Computed values

PBEsol run on InGa₃Sb₃As in Cm finished: cell volume V = 455.0 Å³, number of formula units Z = 2, volume per atom = 28.44 Å³
PBE run on InGaAl₂S₆ in R3 finished: cell volume V (hexagonal axes) = 573.1 Å³, number of formula units Z = 3
r²SCAN run on Na₂InReO₆ in P2₁/c finished: cell volume V = 235.4 Å³, number of atoms in the cell = 20, volume per atom = 11.77 Å³
HSE06 run on Mg4CuGa in I422 finished: cell volume V = 231.8 Å³, number of formula units Z = 2
r²SCAN run on scheelite-type NaTcO4 in I41/a finished: cell volume V (Z = 4) = 326.6 Å³
r²SCAN run on Sc4CoAs in Pnma finished: cell volume V = 465.8 Å³, number of formula units Z = 4
MACE-MPA-0 (machine-learned potential) run on FeNi₂ZnAl₂ in Pm finished: cell volume V = 144.6 Å³, number of atoms in the cell = 12, volume per atom = 12.05 Å³
PBEsol run on Cd2Si2AsN3 in C2 finished: cell volume V (16 atoms) = 226.8 Å³, volume per atom = 14.17 Å³
MACE-MPA-0 (machine-learned potential) run on MgCd3SeTeS2 in Amm2 finished: cell volume V (16 atoms) = 465.7 Å³, volume per atom = 29.11 Å³
r²SCAN run on Ag₂VO₄ in R-3m finished: cell volume V (hexagonal axes, Z = 6) = 539.7 Å³
PBE run on SrPtCd in Pnma finished: cell volume V (Z = 4) = 298.7 Å³, volume per atom = 24.89 Å³
r2SCAN+rVV10 run on KAgTe in P4/nmm finished: cell volume V (6 atoms) = 178.4 Å³, volume per atom = 29.73 Å³
r²SCAN run on Li2Mg5Ni3O10 in P-1 finished: cell volume V (Z = 1) = 177.8 Å³
PBEsol run on CoIr₃Sb₄Se₄ in R3 finished: cell volume V (hexagonal axes, 36 atoms) = 689.8 Å³
PBEsol run on Mg2ZnCd3Se2Te4 in C2 finished: cell volume V = 731.8 Å³, number of formula units Z = 2
PET-OMat-S (machine-learned potential) run on WMoSi₂ in P4mm finished: cell volume V (4 atoms) = 56.72 Å³
r2SCAN+rVV10 run on NbTe₃ in P2₁/m finished: cell volume V (Z = 6) = 661.7 Å³
PBEsol run on Au2Cu2SnSb in I4mm finished: cell volume V = 216.3 Å³, number of atoms in the cell = 12
r2SCAN+rVV10 run on BaCu₂TiS₄ in Pbcm finished: cell volume V (Z = 4) = 694.4 Å³
r²SCAN run on HfWN3 in Pnma finished: cell volume V = 201.0 Å³, number of atoms in the cell = 20
r2SCANh run on HfTi₂O₆ in C2/m finished: cell volume V (Z = 2) = 205.2 Å³
optB88-vdW run on Si in P4₃2₁2 finished: cell volume V (12 atoms) = 222.9 Å³, volume per atom = 18.57 Å³
r²SCAN run on Li₃NbO₄ in I-42m finished: cell volume V = 181.1 Å³, number of formula units Z = 2, volume per atom = 11.32 Å³
PBEsol run on Sr₂SeTe in R-3m finished: cell volume V (hexagonal axes, 12 atoms) = 393.3 Å³